glassy C-Si-H (19 at.% Si and 11 at.% H, balance C, 2.460 g/cm3); r2SCAN+rVV10 (remark: a learned potential made the glass); vibrational entropy at 300 K 0.909 k_B per atom; zero-point energy 156 meV/atom
glassy Nb0.51Ta0.17Ti0.12Te0.2O2.34; r2SCAN+rVV10 (remark: a learned potential made the glass); vibrational entropy at 300 K 2.41 k_B per atom; zero-point energy 70.6 meV/atom
glassy La0.95Zr0.05O1.525; r2SCAN+rVV10 (remark: a learned potential made the glass); vibrational entropy at 300 K 3.25 k_B per atom; zero-point energy 47.4 meV/atom
amorphous Ge84Pb16 oxide; r2SCAN+rVV10 (remark: a learned potential made the glass); vibrational entropy at 300 K 2.55 k_B per atom; zero-point energy 74.4 meV/atom